First-principles data

DFT-HSE06 run on CsK2Ho(PO4)2 (P-3m1), K-on-Ho antisite (remark: further charges may be stable; 4f levels left out) finished: ε(−1/−2) − Ev = 1.42 eV, Ec − ε(−1/−2) = 5.38 eV
DFT-r2SCAN run on amorphous O-Sr-Ti (20 at.% Sr and 20 at.% Ti, balance O), Ga replacing Ti, mean over sites (remark: the same calculation in HSE06 failed its lab check; a learned potential made the glass) finished: ε(0/−1) − Ev = 0.54 eV, ε(−1/−2) − Ev = 3.57 eV, ε(−2/−3) − Ev = 3.81 eV
DFT-r2SCAN run on amorphous ZrO2, V on Zr's site, mean over sites (remark: the same calculation in HSE06 failed its lab check; a learned potential made the glass) finished: ε(+1/0) − Ev = 1.55 eV, ε(0/−1) − Ev = 2.27 eV, ε(−1/−2) − Ev = 3.53 eV
PBE0 run on quartz (SiO2) (P3_221), defect pair of N replacing O and interstitial Cu finished: ε(+2/+1) − Ev = 1.08 eV, ε(+1/0) − Ev = 3.29 eV
r²SCAN with HSE06 band edges run on ZnGa2Se4 (P-42m), Zn vacancy finished: ε(+2/+1) − Ev = 0.41 eV, Ec − ε(+2/+1) = 1.77 eV, ε(+1/0) − Ev = 0.60 eV, Ec − ε(+1/0) = 1.58 eV, ε(−1/−2) − Ev = 1.43 eV, Ec − ε(−1/−2) = 0.74 eV
r²SCAN+rVV10 with HSE06 band edges run on BaPdS2 (Cmcm), interstitial Pd (remark: further charges may be stable) finished: ε(+2/0) − Ev = 0.34 eV, Ec − ε(+2/0) = 0.85 eV
r²SCAN with HSE06 band edges run on Sr2YSbO6 (P2_1/c), Li replacing Sr finished: ε(0/−1) − Ev = 1.08 eV, Ec − ε(0/−1) = 4.69 eV
DFT-r2SCAN run on monoclinic Ga2O3, defect pair of Hf replacing Ga and Sn replacing Ga (remark: at or just beyond a band edge in HSE06) finished: ε(+2/0) − Ev = 3.43 eV
r²SCAN with HSE06 band edges run on rutile MgF2, Sc replacing Mg finished: ε(+1/0) − Ev = 7.72 eV, Ec − ε(+1/0) = 1.75 eV
r²SCAN with HSE06 band edges run on orthorhombic perovskite LaTmO3, Tm-on-La antisite (remark: further charges may be stable; 4f levels left out) finished: ε(+1/0) − Ev = 0.79 eV, Ec − ε(+1/0) = 5.66 eV, ε(0/−2) − Ev = 5.56 eV, Ec − ε(0/−2) = 0.89 eV
DFT-HSE06 run on ZnBeTe2 (Pmn2_1), F replacing Te, site 2a at 0 0.39 0.27 finished: ε(+1/−1) − Ev = 1.36 eV, Ec − ε(+1/−1) = 1.26 eV
DFT-HSE06 run on Ag5SbS4 (Cmc2_1), Sn replacing Sb (remark: further charges may be stable) finished: ε(+1/−1) − Ev = 0.12 eV, Ec − ε(+1/−1) = 1.44 eV
DFT-HSE06 run on Rb5LiO2Te (P4/mmm), O on Te's site finished: ε(+1/0) − Ev = 0.46 eV, Ec − ε(+1/0) = 1.49 eV
r²SCAN+rVV10 with HSE06 band edges run on β-HgS (F-43m), F replacing S finished: ε(+1/0) − Ev = 0.39 eV, Ec − ε(+1/0) = 0.00 eV
r²SCAN with HSE06 band edges run on PbTiO3 (C2/c), N on O's site, site 8f at 0.1 0.44 0.92 finished: ε(+3/+2) − Ev = 0.97 eV, Ec − ε(+3/+2) = 2.88 eV
r²SCAN with HSE06 band edges run on Ga7BN8 (Cm), Be replacing B finished: ε(0/−1) − Ev = 0.15 eV, Ec − ε(0/−1) = 3.25 eV
DFT-HSE06 run on wurtzite GaN, N vacancy (remark: at or just beyond a band edge in HSE06) finished: ε(0/−1) − Ev = 3.19 eV, Ec − ε(0/−1) = 0.01 eV
r²SCAN with HSE06 band edges run on B6P (R-3m), B vacancy, site 18h at 0.1 0.9 0.38 finished: ε(+2/+1) − Ev = 0.04 eV, Ec − ε(+2/+1) = 3.17 eV, ε(+1/0) − Ev = 1.11 eV, Ec − ε(+1/0) = 2.11 eV, ε(0/−1) − Ev = 1.90 eV, Ec − ε(0/−1) = 1.32 eV
r²SCAN with HSE06 band edges run on alpha-AgSbS2 (C2/c), interstitial Ag finished: ε(+1/−1) − Ev = 1.47 eV, Ec − ε(+1/−1) = 0.65 eV
DFT-HSE06 run on molybdenite (MoS2) (P6_3/mmc), defect pair of F replacing S and Re replacing Mo finished: ε(+1/0) − Ev = 0.34 eV, Ec − ε(+1/0) = 1.10 eV, ε(0/−1) − Ev = 1.40 eV, Ec − ε(0/−1) = 0.04 eV
PBE0 run on α-Al2O3 (R-3c), C on Al's site next to N on O's site (remark: C_Al–N_O(-4) has rearranged away from the named sites; C_Al–N_O(-4) may not be converged; the host may rearrange around C_Al–N_O(-4)) finished: ε(−3/−4) − Ev = 7.69 eV
PBE0 run on monoclinic HfO2 (P21/c), C on O's site next to La on Hf's site finished: ε(+3/+2) − Ev = 3.42 eV, ε(+2/0) − Ev = 3.45 eV, ε(0/−1) − Ev = 3.61 eV, ε(−1/−2) − Ev = 4.07 eV, ε(−2/−3) − Ev = 4.26 eV
DFT-HSE06 run on zinc-blende GaSb (F-43m), defect pair of a Ga-on-Sb antisite and a Ga-on-Sb antisite (remark: at or just beyond a band edge in HSE06) finished: ε(−3/−4) − Ev = 0.85 eV, Ec − ε(−3/−4) = -0.09 eV
r²SCAN with HSE06 band edges run on Sm(IO3)3 (P2_1/c), Mg replacing Sm (remark: further charges may be stable; 4f levels left out) finished: ε(0/−1) − Ev = 1.33 eV, Ec − ε(0/−1) = 3.66 eV